Calculated properties

According to r2SCAN+rVV10, TeV (P4/nmm) has a mean on-site interatomic force constant (IFC) for V of 169 N/m and a mean on-site interatomic force constant (IFC) for Te of 130 N/m.

According to DFT (r2SCAN), CaIn₂S₄ (Cccm) has a mean on-site interatomic force constant (IFC) for Ca of 44 N/m, a mean on-site interatomic force constant (IFC) for In of 162 N/m and a mean on-site interatomic force constant (IFC) for S of 115 N/m.